DFT results

| Crystal | Symmetry | Functional | Result |
|---|---|---|---|
| CdZnTe2 | P-4m2 | DFT-r2SCAN | cell volume 127.1 Å³; number of formula units Z 1; volume per atom 31.78 Å³ |
| In3Ga3SeTe5 | Cm | PET-OMAD-S+D3(BJ) (machine-learned potential) | cell volume (24 atoms) 692.5 Å³ |
| PtOF2 | Pca2_1 | rVV10 | cell volume 190.5 Å³; number of atoms in the cell 16 |
| CClAs | I4mm | MACE-MPA-0+D3(BJ) (machine-learned potential) | cell volume (6 atoms) 220.5 Å³ |